* triclinic C₁₀H₁₃NO₅ (P-1): r2SCAN+rVV10 per-atom electron population of the occupied C(2p) states 2.6, occupied C 2p band center relative to the valence band maximum -4.52 eV, per-atom electron population of the occupied H(1s) states 0.6, occupied H 1s band center relative to the valence band maximum -5.77 eV, per-atom electron population of the occupied O(2p) states 4.7, occupied O 2p band center relative to the valence band maximum -3.31 eV
* cubic InIr₄Se₈ (F-43m): DFT-r2SCAN E_form -0.41 eV/atom